Calculated properties

Crystal  Space group  System  Functional  ε_inf specified in the AMSET settings
monoclinic Te5S  C2, no. 5  temperature: 300, bands: hse06, carriers: electrons, doping: 19  perturbation theory (r2SCAN)  21.2
Ru2ZnGa4Ge  P42/m  temperature: 600, bands: hse06, carriers: holes, doping: 19  perturbation theory (r2SCAN)  19.6
Sn4TeS3  Pm  -  perturbation theory (r2SCAN)  15.2
Ag2HgSiTe4  I-4  temperature: 300, bands: hse06, carriers: electrons, doping: 19  perturbation theory (r2SCAN)  10.8
tetragonal RaTe3  P-421m, no. 113  temperature: 600, bands: hse06, carriers: holes, doping: 19  perturbation theory (r2SCAN)  10.0
HgSe2  P3121  temperature: 600, bands: hse06, carriers: electrons, doping: 19  perturbation theory (r2SCAN)  11.2
monoclinic CuAgAsP3  P21/c, no. 14  -  perturbation theory (r2SCAN)  15.5